DFT results

Formula & System & Functional & Remark & Initial state part of the shift [eV] \\
\hline
MoCuO$_4$-III & Cu 2p XPS peak, reference: copper, in space group 225 & r²SCAN & Divalent Cu's line probably comes out about 2 eV too low, so even the shift's sign may be wrong & -0.69 \\